Computed values

Task: estimate the HSE06 result for Cl interstitial at the HfSi<sub>2</sub>(010)/Si(001) interface (2D concentration of 1.69×10¹⁴ atoms per cm²) (remark: another sort of site lies lower; a lone dopant may differ; an idealized interface; the same calculation in r2SCAN failed its lab check).
Answer: Φ<sub>Bn</sub> 0.42 eV and Schottky barrier height for holes 0.74 eV